Computed values

We ran r2SCAN on interstitial As diffusion in polar orthorhombic HfO2 [#29] (q=+5) and found that its [0 0 1] migration barrier is 2.45 eV, its upper bound on the migration barrier in the (0 1 0) plane is 2.96 eV and its upper-bound migration barrier for 3D percolation is 3.50 eV.
We ran CCSD(T) embedded in RPA+ on interstitial Zn diffusion in 4H-SiC (q=0) (remark: HSE06's own value at that k-point differs by 0.41 eV from that with the cell's usual sampling, so the defect's levels disperse or its state differs; The region's orbitals weren't clearly set apart from the rest in both structures, so the two regions may not be alike; this method missed its lab check) and found that its E_mig (within the (0 0 1) plane) is 0.67 eV.
When interstitial Cr diffusion in zinc-blende InP (q=+1, unpaired electrons: 5) is calculated with HSE06, the migration energy barrier for 3D percolation is 0.74 eV.